Computed values

Task: estimate the the study of adsorption in HSE06 (starting from r²SCAN's structures) result for a (010)-oriented surface of Ti2ZrGe [Cmcm].
Answer: adsorption energy E_ads of H at the HSE06 level -0.545 eV